Calculated properties

formula, symmetry, system, functional, remark, result
CaCr3O(PO4)3, P2_1/m, -, r²SCAN+U, -, electron effective mass along [100] 1.4 mₑ; electron effective mass along b 7.8 mₑ
Zr2RhIr, Cmcm, -, r2SCAN meta-GGA, -, bulk modulus K 185 GPa
Ti2PtCu, I4/mmm, -, r2SCAN meta-GGA, -, D(E_F) with spin-orbit interaction 0.87 per eV per atom; E_coh with spin-orbit coupling 5.12 eV per atom
Y2Sc2CSn2, I4/mmm, -, PET-OMAD-S (machine-learned potential), -, elastic modulus C44 31.91 GPa; isotropic Poisson ratio (VRH) 0.226; longitudinal wave velocity of the polycrystalline aggregate 5.054 km s⁻¹; S-wave velocity of the polycrystalline material 3.008 km s⁻¹; Debye temperature from elastic wave velocities 351.8 K
AgSbTe, C2/m, -, r²SCAN+D4+SOC, -, electronic density of states near the Fermi level (within about 0.2 eV) 0.213 states/eV per atom
RbEuBeF6, P2_1/m, -, r2SCAN meta-GGA, -, energy above the convex hull 0.0 meV atom⁻¹; cohesion energy 5.00 eV per atom; density 4.67 g/cc
Zr2Pt2In, P4_2/mnm, -, r2SCAN meta-GGA, -, Fermi-level density of states 0.53 per eV per atom
BaLaPt2, P4/mmm, -, r2SCAN meta-GGA, -, calculated band-gap energy 0.00 eV
Y5Ru2In2, Cmce, -, r2SCAN meta-GGA, -, imaginary dielectric function ε_2 (interband only) at 0.5 eV 87; imaginary dielectric function ε_2 (interband only) at 0.75 eV 62; imaginary dielectric function ε_2 (interband only) at 1 eV 42; imaginary dielectric function ε_2 (interband only) at 1.25 eV 36; imaginary dielectric function ε_2 (interband only) at 1.5 eV 28; imaginary dielectric function ε_2 (interband only) at 2 eV 17
TaFe2Ni, P4/mmm, at 2.5 GPa, mBEEF, -, total magnetic moment per atom 0.70 μ_B/atom
BaHfS3, Pnma, -, DD-r²SCANH with spin-orbit coupling, -, E_g^dir − E_g (DD-r2SCANH) 0.00 eV
ordered AgGaS1.5Te0.5, C2, "ε_biax = +3% in the (001) plane, all other strains zero", r2SCAN meta-GGA, -, frequency of the lowest Γ-point optical mode (negative values denote imaginary frequencies) 32.08 cm^-1
Cu2AlBSe4, I-4, "Si_{B}, at the chemical potential limit most favorable to the defect", r²SCAN with HSE06 band edges, -, defect formation enthalpy with the Fermi energy at midgap 1.42 eV
Pd12GaSn3, P4/mmm, -, r2SCAN meta-GGA, -, free-carrier plasma energy without interband screening 3.26 eV; lowest principal unscreened plasma frequency 3.18 eV; plasmonic quality factor −ε_1/ε_2 at 633 nm 0.28; solar absorptance of an opaque sample 36 %; luminous transmittance of a 10 nm thick film 15 %; hyperbolic bandwidth 0.00 eV
Pd(001)/TiSi-terminated Mn5Si3-type Ti5Si3(10−11) stack, -, -, r²SCAN+rVV10, this method failed its lab check, W_sep 4.70 J m-2; work of adhesion W_ad (at most 2γ_metal) 4.20 J m-2; Young contact angle θ_Y 0 degrees
BaRuGa2Al, P4/mmm, -, r2SCAN meta-GGA, -, mean atomic volume 22.5 Å³ per atom
Cs3Hg2NiF9, P-3m1, -, r²SCAN+U, -, mean Cs Bader volume 30.9 Å³; mean Hg Bader volume 17.4 Å³; mean Ni Bader volume 8.9 Å³; mean F Bader volume 13.9 Å³
Ba2AgBi, Amm2, -, r²SCAN+rVV10, -, mean atomic volume 38.5 Å³ per atom
LaZnSbO, R-3m, -, r2SCAN meta-GGA, -, r2SCAN gap without SOC 0.50 eV
Mn2GaN, C2/m, -, r2SCAN meta-GGA, -, heat of formation -0.41 eV per atom
SrZrAu2Zn2, P-3m1, -, r2SCAN meta-GGA, -, room-temperature resistivity 39.8 uOhm cm
Cu3Mo2O8(OH)2, P-1, -, r2SCAN meta-GGA, -, single-crystal elastic constant C11 59.3 GPa; single-crystal elastic constant C12 16.6 GPa; single-crystal elastic constant C13 32.9 GPa; single-crystal elastic constant C22 76.5 GPa; single-crystal elastic constant C23 24.0 GPa; single-crystal elastic constant C33 104 GPa
Ba4SrO5, I4/m, "N on O's site, site 2b at 0 0 0.5, in the growth that favours it most", r²SCAN with HSE06 band edges, -, formation energy E_f of the defect with charge 0 for a Fermi level at the top of the valence band 1.14 eV; formation energy E_f of the defect with charge -1 for a Fermi level at the top of the valence band 3.40 eV
CuAlS2(110)/GaSb(110) stack, -, -, r²SCAN+rVV10, -, W_sep 0.501 J m-2; shortest nearest-neighbour distance across the interface 2.38 angstrom; interfacial dipole energy 0.535 eV
Y4PtAsSe2, P2/m, -, r2SCAN meta-GGA, -, plasma frequency ω_p 2.68 eV; rms electron group velocity at E_F 3.34 ×10⁵ m/s; product of electrical resistivity ρ and carrier mean free path λ 24.4 ×10⁻¹⁶ Ω m²; lowest Drude plasma frequency 2.26 eV; max. plasma freq. 2.92 eV; ρλ product along the best axis 20.6 ×10⁻¹⁶ Ω m²
Nb4FeSi, P4/mcc, -, r2SCAN meta-GGA, -, total magnetic moment per atom 0.00 μ_B/atom
BaPdAs, P-6m2, -, r²SCAN+rVV10, -, calculated band-gap energy 0.00 eV
CdZnP4, C2, (010) surface, r2SCAN meta-GGA, -, surface energy γ 0.64 J m-2
Y2NpO6, P4_2/mnm, -, r2SCAN meta-GGA, -, magnetisation μ_0M 0.088 T
TiFe5Al4, P4/mmm, -, r2SCAN meta-GGA, "metallic, and in good metals electrons carry most of the heat", Pugh's ductility index (B/G) 1.42; P-wave velocity V_P 6.79 km s⁻¹; transverse sound velocity 4.09 km s⁻¹; average sound velocity 4.52 km s⁻¹; characteristic Debye temperature Θ 582 K; glass limit of κ_lat 1.6 W/(m·K)
Y3O2, P6_3/mmc, -, DFT (PBEsol), -, density 4.64 g/cc; decomposition energy (negative if stable) 85 meV atom⁻¹; density of states at the Fermi energy 0.39 per eV per atom
ilmenite-type zinc metastannate, R-3, Li_{Zn}, r²SCAN with HSE06 band edges, further charges may be stable, (0/-) acceptor level above the valence band 0.82 eV; (0/-) acceptor level below the conduction band 2.53 eV